Computed values

When Zn7Ga3 in P-1 is calculated with r²SCAN, the unit cell volume is 157.6 Å³ and the number of formula units Z is 1.
When BaCu2S2 in I4/mmm is calculated with RPBE, the unit cell volume is 203.8 Å³ and the number of atoms in the cell is 10.
We ran r²SCAN on Ir4GeP in P4/mmm and found that its unit cell volume (Z = 1) is 89.94 Å³.
When W3ReS2Se6 in P3m1 is calculated with rev-vdW-DF2, the unit cell volume is 239.8 Å³ and the number of formula units Z is 1.
We ran r2SCAN+rVV10 on SnGeTe2 in R3m and found that its cell volume (hexagonal axes, 12 atoms) is 353.8 Å³.
When C21H14O5 in P-1 is calculated with r2SCAN+rVV10, the unit cell volume is 718.4 Å³ and the number of formula units Z is 2.
When CaZnGe in P6_3/mmc is calculated with r²SCAN, the cell volume (Z = 2) is 129.7 Å³.
We ran vdW-DF-C09 on CuSn5O6 in P4mm and found that its conventional cell volume is 198.5 Å³, its number of atoms in the cell is 12 and its volume per atom is 16.54 Å³.